Simulation summary

Ca12As5N2 (C2/m) was studied in r²SCAN+rVV10, where its Drude plasma frequency equals 1.06 eV, its rms Fermi velocity ⟨v_F²⟩^(1/2) equals 1.92 ×10⁵ m/s, its ρ0λ product equals 95.5 ×10⁻¹⁶ Ω m², its smallest intraband plasma frequency equals 0.77 eV, its plasma frequency along the direction where it is highest equals 1.32 eV and its ρ0λ along the best axis equals 59.3 ×10⁻¹⁶ Ω m².